Task: estimate the r2SCAN meta-GGA result for monoclinic Ru2Mo (C2/m, monoclinic).
Answer: calculated density 11.63 g/cm3, cohesive energy 6.10 eV per atom and DOS at EF 0.816 per eV per atom

Q: What does r2SCAN+rVV10 give for rhombohedral Rh2Mn2S5 (R3m, rhombohedral)?
A: The calculated density is 5.05 g/cm3, the ΔE vs. competing phases is 32 meV atom⁻¹ and the cohesive energy is 4.59 eV per atom.

Task: estimate the r2SCAN meta-GGA result for Lu2CoGa8 (P4/mmm).
Answer: calculated density 8.61 g/cm3, ΔE vs. competing phases -2 meV atom⁻¹, cohesive energy 3.74 eV per atom and DOS at EF 0.35 per eV per atom

Task: estimate the rev-vdW-DF2 result for monoclinic Pt2TaSe4Te2 (Cm, monoclinic).
Answer: calculated density 8.973 g/cm3, average nearest-neighbor distance 2.567 Å, a-axis length 19.18 Å, unit-cell parameter b 3.713 Å, c-axis length 5.938 Å and β angle of the conventional unit cell 91.30 deg

Task: estimate the r2SCAN meta-GGA result for Zr4AlN5 (R-3m).
Answer: calculated density 6.727 g/cm3, average nearest-neighbor distance 2.217 Å, a-axis length 3.174 Å, c-axis length 39.20 Å and mean Al-site bond distance (CN = 6) 2.140 Å

Task: estimate the optB86b-vdW result for rhombohedral Bi4Mg3 (R-3m, rhombohedral).
Answer: calculated density 6.39 g/cm3 and DOS at EF 0.18 per eV per atom

In the lab, FeSbS (P21/c) shows a density of 6.978 g/cm³ (gudmundite, 298 K, X-ray diffraction).
Task: estimate the r2SCAN+rVV10 result for monoclinic FeSbS (P2_1/c, monoclinic).
Answer: calculated density 7.13 g/cm3, ΔE vs. competing phases 59 meV atom⁻¹ and cohesive energy 3.89 eV per atom

Task: estimate the r2SCAN+rVV10 result for amorphous Si88Zr12 oxide (remark: a learned potential made the glass).
Answer: mass density (ρ) 2.44 g/cm3

Task: estimate the r2SCAN meta-GGA result for TlCa2IrO6 (C2/m).
Answer: calculated density 7.55 g/cm3, ΔE vs. competing phases 70 meV atom⁻¹ and cohesive energy 4.84 eV per atom

Task: estimate the DFT (PBEsol) result for trigonal Ag3Pt4Ir (P3m1, trigonal).
Answer: calculated density 17.45 g/cm3, average nearest-neighbor distance 2.748 Å, a-axis length 2.756 Å, c-axis length 18.75 Å and mean Pt-site bond distance (CN = 12) 2.784 Å

Task: estimate the DFT (PBEsol) result for tetragonal ordered ScRh2In0.5Al0.5 (P4/mmm, tetragonal).
Answer: calculated density 8.73 g/cm3, ΔE vs. competing phases 6 meV atom⁻¹ and DOS at EF 0.16 per eV per atom

Q: What does HSE06+D3 give for triclinic Al2SeSBr2 (P-1, triclinic)?
A: The calculated density is 3.119 g/cm3, the average nearest-neighbor distance is 2.283 Å, the a-axis length is 7.492 Å, the unit-cell parameter b is 7.501 Å, the c-axis length is 8.040 Å and the mean first-shell distance ⟨R⟩ for the Br site is 2.245 Å.

Q: What does DFT (PBEsol) give for tetragonal Pt2Re (I4_1/amd, tetragonal)?
A: The calculated density is 21.50 g/cm3, the average nearest-neighbor distance is 2.653 Å, the a-axis length is 3.909 Å, the c-axis length is 23.31 Å and the mean Re-site bond distance (CN = 12) is 2.742 Å.

Task: estimate the r2SCAN+rVV10 result for YCu2Te3 (C2/m).
Answer: calculated density 6.18 g/cm3, ΔE vs. competing phases 59 meV atom⁻¹, cohesive energy 4.04 eV per atom and DOS at EF 0.42 per eV per atom

Q: What does r2SCAN meta-GGA give for tetragonal Co4YB4 (P4_2/n, tetragonal)?
A: The calculated density is 6.78 g/cm3, the ΔE vs. competing phases is -21 meV atom⁻¹, the cohesive energy is 5.75 eV per atom and the DOS at EF is 0.29 per eV per atom.

As measured, Hf3N2 (R-3m) has a = 3.206, c = 23.26 Å (ε, X-ray powder diffraction).
Task: estimate the r2SCAN meta-GGA result for epsilon-Hf3N2.
Answer: calculated density 13.50 g/cm3, average nearest-neighbor distance 2.268 Å, a-axis length 3.209 Å, c-axis length 23.31 Å and mean first-shell distance ⟨R⟩ for the Hf site 2.273 Å

Q: What does r2SCAN+rVV10 give for amorphous 86.4SnO2–13.6In2O3 (mol%) (remark: a learned potential made the glass)?
A: The mass density (ρ) is 6.74 g/cm3.

Q: What does r2SCAN+rVV10 give for a-Si50S30Se20 (remark: a learned potential made the glass)?
A: The mass density (ρ) is 2.453 g/cm3, the Young's modulus is 32.3 GPa, the average CN is 3.01, the avg. bond length is 2.258 Å and the energy of formation is -0.323 eV per atom.

Q: What does DFT (PBEsol) give for ThRu3 (Cmcm)?
A: The calculated density is 12.79 g/cm3, the ΔE vs. competing phases is 142 meV atom⁻¹ and the DOS at EF is 0.86 per eV per atom.

Task: estimate the r2SCAN meta-GGA result for La5CoGa2 (Pbam).
Answer: calculated density 6.40 g/cm3, ΔE vs. competing phases 25 meV atom⁻¹, cohesive energy 4.13 eV per atom and DOS at EF 0.81 per eV per atom

Task: estimate the r2SCAN+rVV10 result for a-Hf0.57Al0.43O1.506N0.186 (remark: a learned potential made the glass).
Answer: mass density (ρ) 7.170 g/cm3, Young's modulus 153.842 GPa, average coordination number of the cations 5.468, avg. bond length 2.002 Å and energy of formation -3.271 eV per atom

Task: estimate the r2SCAN+rVV10 result for pyrite-type CdS2 (Pa-3, cubic).
Answer: calculated density 4.66 g/cm3, ΔE vs. competing phases 20 meV atom⁻¹ and cohesive energy 3.00 eV per atom

In experiments on MnAgO4 (monoclinic, P21/c), the density is 4.49 g/cm³.
Q: What does r2SCAN meta-GGA give for tetragonal MnAgO4 (I4_1/a, tetragonal)?
A: The calculated density is 5.13 g/cm3, the ΔE vs. competing phases is 102 meV atom⁻¹ and the cohesive energy is 3.87 eV per atom.

Task: estimate the r2SCAN+rVV10 result for amorphous Sn65Zn35 oxide (remark: a learned potential made the glass).
Answer: mass density (ρ) 6.379 g/cm3, Young's modulus 118.647 GPa, average coordination number of the cations 5.408, avg. bond length 2.048 Å and energy of formation -1.706 eV per atom